Calculated properties

When In2Ag2SeS3 (C2, No. 5) is calculated with HSE06+SOC, the intrinsic electron or hole concentration at 900 K is 6.7e+15 cm^-3. We ran r²SCAN+SOC on BiAg3S3 (R3c, No. 161) (remark: The undoped crystal's own electrons and holes change the coefficient by 10 μV/K or more up to 10¹⁸ per cm³ at 900 K, and the second set's often at heavier doping and lower temperature too. Those values hang on the gap, and on giving electrons and holes the same relaxation time. r2SCAN usually makes a gap too narrow. HSE06 gives these bands a gap of 1.28 eV) and found that its intrinsic electron or hole concentration at 600 K is 3.2e+16 cm^-3 and its intrinsic electron or hole concentration at 900 K is 8.1e+17 cm^-3.